Simulation summary

Calculations on conduction-band electrons in orthorhombic Mg₃Se₂S in Immm with r²SCAN+SOC yield a maximum PF/τ at 300 K of 7.4 ×10¹⁰ W/(m K² s), a maximum PF/τ at 600 K of 20 ×10¹⁰ W/(m K² s) and a maximum PF/τ at 900 K of 37 ×10¹⁰ W/(m K² s).

With r²SCAN+SOC, we obtain for electrons in AlTaO4 in Pbcn a maximum PF/τ at 300 K of 13 ×10¹⁰ W/(m K² s), a maximum PF/τ at 600 K of 22 ×10¹⁰ W/(m K² s) and a maximum PF/τ at 900 K of 27 ×10¹⁰ W/(m K² s).

Calculations on conduction-band electrons in monoclinic Sn₃S₄ in C2/m with HSE06+SOC yield a maximum PF/τ at 300 K of 14 ×10¹⁰ W/(m K² s), a maximum PF/τ at 600 K of 41 ×10¹⁰ W/(m K² s) and a maximum PF/τ at 900 K of 65 ×10¹⁰ W/(m K² s).

With r²SCAN+SOC, we obtain for conduction-band electrons in monoclinic TiHfMg₂N₄ in P2/m (remark: The undoped crystal's own electrons and holes change the coefficient by 10 μV/K or more up to 10¹⁸ per cm³ at 900 K, and the second set's often at heavier doping and lower temperature too. Those values hang on the gap, and on giving electrons and holes the same relaxation time. r2SCAN usually makes a gap too narrow. HSE06 gives these bands a gap of 1.54 eV) a maximum S²σ/τ at 300 K for abs(S) ≥ 100 μV/K of 9.4 ×10¹⁰ W/(m K² s).

Calculations on conduction-band electrons in hexagonal BiCuSr in P6₃/mmc with r²SCAN+SOC (remark: The undoped crystal's own electrons and holes change the coefficient by 10 μV/K or more up to 10²⁰ per cm³ at 300 K, up to 10²¹ at 600 K and up to 10²¹ at 900 K, and the second set's often at heavier doping and lower temperature too. Those values hang on the overlap, and on giving electrons and holes the same relaxation time. r2SCAN can close a real gap) yield a maximum PF/τ at 300 K of 25 ×10¹⁰ W/(m K² s), a maximum PF/τ at 600 K of 71 ×10¹⁰ W/(m K² s) and a maximum PF/τ at 900 K of 100 ×10¹⁰ W/(m K² s).

With HSE06+SOC, we obtain for hole transport in monoclinic Sb₂S₃ in C2/m a maximum PF/τ at 300 K of 6.9 ×10¹⁰ W/(m K² s), a maximum PF/τ at 600 K of 20 ×10¹⁰ W/(m K² s) and a maximum PF/τ at 900 K of 31 ×10¹⁰ W/(m K² s).

With r²SCAN+SOC, we obtain for holes in Ba3AlP3 in Cmce (remark: The undoped crystal's own electrons and holes change the coefficient by 10 μV/K or more up to 10¹⁸ per cm³ at 900 K, and the second set's often at heavier doping and lower temperature too. Those values hang on the gap, and on giving electrons and holes the same relaxation time. r2SCAN usually makes a gap too narrow. HSE06 gives these bands a gap of 1.31 eV) a maximum PF/τ at 300 K of 10 ×10¹⁰ W/(m K² s), a maximum PF/τ at 600 K of 20 ×10¹⁰ W/(m K² s) and a maximum PF/τ at 900 K of 25 ×10¹⁰ W/(m K² s).

With HSE06+SOC, we obtain for holes in Ba(N3)Cl in P21/m (remark: The holes are so heavy that they may hop rather than move in bands, which the calculation assumes) a maximum PF/τ at 300 K of 13 ×10¹⁰ W/(m K² s), a maximum PF/τ at 600 K of 17 ×10¹⁰ W/(m K² s) and a maximum PF/τ at 900 K of 16 ×10¹⁰ W/(m K² s).

With r²SCAN+SOC, we obtain for conduction-band electrons in orthorhombic CoPSe in Pbca (remark: The undoped crystal's own electrons and holes change the coefficient by 10 μV/K or more up to 10¹⁹ per cm³ at 900 K, and the second set's often at heavier doping and lower temperature too. Those values hang on the gap, and on giving electrons and holes the same relaxation time. r2SCAN usually makes a gap too narrow) a maximum S²σ/τ at 300 K for abs(S) ≥ 100 μV/K of 12 ×10¹⁰ W/(m K² s).

With r²SCAN+SOC, we obtain for conduction-band electrons in monoclinic BiAgO₂ in P2₁/m a maximum PF/τ at 300 K of 3.9 ×10¹⁰ W/(m K² s), a maximum PF/τ at 600 K of 14 ×10¹⁰ W/(m K² s) and a maximum PF/τ at 900 K of 26 ×10¹⁰ W/(m K² s).

With HSE06+SOC, we obtain for hole transport in orthorhombic SnS in Cmc2₁ a maximum S²σ/τ at 300 K for abs(S) ≥ 100 μV/K of 6.0 ×10¹⁰ W/(m K² s) and a maximum S²σ/τ at 600 K for abs(S) ≥ 100 μV/K of 32 ×10¹⁰ W/(m K² s).

With HSE06+SOC, we obtain for hole transport in orthorhombic Ag₂SiSe₃ in Cmc2₁ a maximum S²σ/τ at 600 K for abs(S) ≥ 100 μV/K of 15 ×10¹⁰ W/(m K² s).

Calculations on electrons in wurtzite BeTe in P63mc with HSE06+SOC yield a maximum PF/τ at 300 K of 45 ×10¹⁰ W/(m K² s), a maximum PF/τ at 600 K of 120 ×10¹⁰ W/(m K² s) and a maximum PF/τ at 900 K of 190 ×10¹⁰ W/(m K² s).

With HSE06+SOC, we obtain for conduction-band electrons in orthorhombic FeMg₂Na₂H₈ in Pbam a maximum PF/τ at 300 K of 14 ×10¹⁰ W/(m K² s), a maximum PF/τ at 600 K of 39 ×10¹⁰ W/(m K² s) and a maximum PF/τ at 900 K of 63 ×10¹⁰ W/(m K² s).

Calculations on electrons in Ba2LuSbO6 in Fm-3m with HSE06+SOC yield a maximum S²σ/τ at 900 K for abs(S) ≥ 100 μV/K of 12 ×10¹⁰ W/(m K² s).

Calculations on conduction-band electrons in chalcopyrite-type ZnSiP₂ with HSE06+SOC yield a maximum PF/τ at 300 K of 11 ×10¹⁰ W/(m K² s), a maximum PF/τ at 600 K of 32 ×10¹⁰ W/(m K² s) and a maximum PF/τ at 900 K of 59 ×10¹⁰ W/(m K² s).

Calculations on hole transport in orthorhombic Ca₂GeS₃ in Immm with HSE06+SOC yield a maximum PF/τ at 300 K of 38 ×10¹⁰ W/(m K² s), a maximum PF/τ at 600 K of 75 ×10¹⁰ W/(m K² s) and a maximum PF/τ at 900 K of 94 ×10¹⁰ W/(m K² s).

Calculations on conduction-band electrons in monoclinic As₂Te₅ in C2/m with HSE06+SOC yield a maximum PF/τ at 300 K of 6.8 ×10¹⁰ W/(m K² s), a maximum PF/τ at 600 K of 20 ×10¹⁰ W/(m K² s) and a maximum PF/τ at 900 K of 35 ×10¹⁰ W/(m K² s).

Calculations on hole transport in orthorhombic As₂SO₆ in P2₁2₁2 with HSE06+SOC yield a maximum PF/τ at 300 K of 5.5 ×10¹⁰ W/(m K² s), a maximum PF/τ at 600 K of 16 ×10¹⁰ W/(m K² s) and a maximum PF/τ at 900 K of 25 ×10¹⁰ W/(m K² s).

Calculations on hole transport in laurionite-type BaOHI with HSE06+SOC yield a maximum PF/τ at 300 K of 11 ×10¹⁰ W/(m K² s), a maximum PF/τ at 600 K of 25 ×10¹⁰ W/(m K² s) and a maximum PF/τ at 900 K of 33 ×10¹⁰ W/(m K² s).